BaSrIn2Ge2 (#164)
functional: r²SCAN
principal component of the electric field gradient at the barium site: 2.21 ×10²¹ V/m²
Ba quadrupolar asymmetry parameter η_Q: 0.00
magnitude of the Ba quadrupole coupling constant: 12.6 MHz
position of the highest-frequency peak in the barium NQR spectrum: 6.32 MHz
principal component of the electric field gradient at the strontium site: 1.67 ×10²¹ V/m²
Sr quadrupolar asymmetry parameter η_Q: 0.00

Bi2CrS4 (C2/m)
functional: r²SCAN
net magnetization: 0.28 T
DOS spin polarization at E_F: 100 %

HfSnSe4 (#164), +2% equibiaxial strain in (0001)
functional: r2SCAN+rVV10
strain energy E_s: 8.821 meV per atom
mean in-plane normal stress in the tension-positive convention: 2.653 GPa

Ga2Sn2Se5 (#33)
functional: r2SCAN+rVV10
average Bader volume of Ga: 14.3 Å^3
average Bader volume of Sn: 26.5 Å^3
average Bader volume of Se: 31.5 Å^3